ZnTe (F-43m), vacancy of Te next to a vacancy of Te / r2SCAN (remark: v_Te–v_Te can rearrange into a lower defect) / metastable (4+/3+) defect level above the top of the valence band: 0.11 eV
β-N4Si3 (P63/m), aluminum–oxygen defect pair (Al_Si–O_N) / HSE06 / metastable (0/−) defect level above the top of the valence band: 5.31 eV / metastable (0/−) defect level below the bottom of the conduction band: 0.46 eV
monoclinic O2Zr, titanium–vacancy defect pair (Ti_Zr–V_Zr) / r2SCAN (remark: Ti_Zr–v_Zr can rearrange into a lower defect) / metastable (3−/4−) defect level above the top of the valence band: 1.03 eV
BN (F-43m), S on N's site next to a vacancy of N / HSE06 (remark: S_N–v_N(0) can rearrange into a lower defect; S_N–v_N can rearrange into a lower defect) / metastable (0/−) defect level above the top of the valence band: 5.79 eV / metastable (0/−) defect level below the bottom of the conduction band: 0.00 eV
wurtzite AlN, hydrogen–hydrogen defect pair (H_i–H_i) / HSE06 / metastable (−/2−) defect level above the top of the valence band: 2.87 eV / metastable (−/2−) defect level below the bottom of the conduction band: 2.73 eV
B3 AlAs, carbon–hydrogen defect pair (C_As–H_i) / r2SCAN / metastable (0/−) defect level above the top of the valence band: 1.79 eV / metastable (−/2−) defect level above the top of the valence band: 1.02 eV
HfO4Zr (Pc), aluminum–magnesium defect pair (Al_Zr–Mg_Hf), alloy in an ordered configuration / r2SCAN (remark: the host may rearrange around Al_Zr–Mg_Hf(-1); Al_Zr–Mg_Hf can rearrange into a lower defect) / metastable (−/2−) defect level above the top of the valence band: 0.63 eV
wurtzite GaN (P63mc), carbon–zinc defect pair (C_N–Zn_Ga) / HSE06 / metastable (+/0) defect level above the top of the valence band: 0.05 eV / metastable (+/0) defect level below the bottom of the conduction band: 3.14 eV / metastable (0/−) defect level above the top of the valence band: 0.67 eV / metastable (0/−) defect level below the bottom of the conduction band: 2.52 eV
α-Al2O3 (R-3c), Ge on Al's site next to Zn on Al's site / HSE06 (remark: some electrons of Ge_Al–Zn_Al(-4) may be the host's own; Ge_Al–Zn_Al(-4) may not be converged) / metastable (3−/4−) defect level above the top of the valence band: 8.07 eV / metastable (3−/4−) defect level below the bottom of the conduction band: 0.04 eV
Si2N2O (Cmc21), O vacancy / HSE06 / metastable (2+/+) defect level above the top of the valence band: 1.67 eV / metastable (2+/+) defect level below the bottom of the conduction band: 4.93 eV / metastable (+/0) defect level above the top of the valence band: 0.99 eV / metastable (+/0) defect level below the bottom of the conduction band: 5.62 eV
4H-CSi, magnesium–fluorine defect pair (Mg_Si–F_i) / HSE06 / metastable (−/2−) defect level above the top of the valence band: 2.50 eV / metastable (−/2−) defect level below the bottom of the conduction band: 0.64 eV / metastable (2−/3−) defect level above the top of the valence band: 2.12 eV / metastable (2−/3−) defect level below the bottom of the conduction band: 1.02 eV
bixbyite In2O3 (Ia-3), oxygen–oxygen defect pair (O_i–O_i) / r2SCAN / metastable (−/2−) defect level above the top of the valence band: 1.36 eV
monoclinic HfO2, carbon–carbon defect pair (C_O–C_O) / r2SCAN (remark: C_O–C_O(+8) may not be converged; the host may rearrange around C_O–C_O(+8); a level of C_O–C_O may be missing) / metastable (8+/7+) defect level above the top of the valence band: -0.24 eV
cubic O3Y2 (Ia-3), germanium–hafnium defect pair (Ge_Y–Hf_Y) / HSE06 / metastable (2+/+) defect level above the top of the valence band: 3.76 eV / metastable (2+/+) defect level below the bottom of the conduction band: 1.90 eV / metastable (+/0) defect level above the top of the valence band: 2.87 eV / metastable (+/0) defect level below the bottom of the conduction band: 2.79 eV
InGaZnO4 (P2/m), Hf on In's site next to a vacancy of O, an ordered alloy / r2SCAN / metastable (3+/2+) defect level above the top of the valence band: 1.65 eV / metastable (2+/+) defect level above the top of the valence band: 1.26 eV